Task: estimate the r²SCAN result for Ni₂AuCuIn₈ in P422.
Answer: bulk modulus 84 GPa